Calculated properties

crystal	symmetry	method	result
CaTe4ThTl2	P2/m	r²SCAN+SOC	spin-orbit-induced spin splitting in the valence band 0.00 meV; valence-band spin-splitting coefficient α 0.00 eV Å; conduction-band spin splitting 0.00 meV; linear spin-splitting coefficient of the conduction band 0.00 eV Å
As4Mg3Na2Sn	Cm	r²SCAN+SOC	spin-orbit-induced spin splitting in the valence band 9 meV; conduction-band spin splitting 36 meV; linear spin-splitting coefficient of the conduction band 1.3 eV Å
C2H7N4NaO2	Pnma	r²SCAN+SOC	spin-orbit-induced spin splitting in the valence band 0.00 meV; valence-band spin-splitting coefficient α 0.00 eV Å; conduction-band spin splitting 0.00 meV; linear spin-splitting coefficient of the conduction band 0.00 eV Å
alpha-ZnP2O6	C2/c	r²SCAN+SOC	spin-orbit-induced spin splitting in the valence band 0.00 meV; valence-band spin-splitting coefficient α 0.00 eV Å; conduction-band spin splitting 0.00 meV; linear spin-splitting coefficient of the conduction band 0.00 eV Å
Rh2Sn3S3	R-3	r²SCAN+SOC	spin-orbit-induced spin splitting in the valence band 0.00 meV; valence-band spin-splitting coefficient α 0.00 eV Å; conduction-band spin splitting 0.00 meV; linear spin-splitting coefficient of the conduction band 0.00 eV Å
In3O8PbRb3	R-3m	r²SCAN+SOC	spin-orbit-induced spin splitting in the valence band 0.00 meV; valence-band spin-splitting coefficient α 0.00 eV Å; conduction-band spin splitting 0.00 meV; linear spin-splitting coefficient of the conduction band 0.00 eV Å
Cs2SrMgAs2	P-4m2	r²SCAN+SOC	spin-orbit-induced spin splitting in the valence band 0.00 meV; conduction-band spin splitting 0.00 meV; linear spin-splitting coefficient of the conduction band 0.06 eV Å
Ir3MgSb3Ta2	Cc	r²SCAN+SOC	spin-orbit-induced spin splitting in the valence band 93 meV; conduction-band spin splitting 0.00 meV; linear spin-splitting coefficient of the conduction band 0.14 eV Å
Ba2CaTc2N6	C2/m	r²SCAN+SOC	spin-orbit-induced spin splitting in the valence band 0.00 meV; valence-band spin-splitting coefficient α 0.00 eV Å; conduction-band spin splitting 0.00 meV; linear spin-splitting coefficient of the conduction band 0.00 eV Å
Fr4KLiGa2F12	R-3m	r²SCAN+SOC	spin-orbit-induced spin splitting in the valence band 0.00 meV; valence-band spin-splitting coefficient α 0.00 eV Å; conduction-band spin splitting 0.00 meV; linear spin-splitting coefficient of the conduction band 0.00 eV Å
F2LiNbO2	P21/c	r²SCAN+SOC	spin-orbit-induced spin splitting in the valence band 0.00 meV; valence-band spin-splitting coefficient α 0.00 eV Å; conduction-band spin splitting 0.00 meV; linear spin-splitting coefficient of the conduction band 0.00 eV Å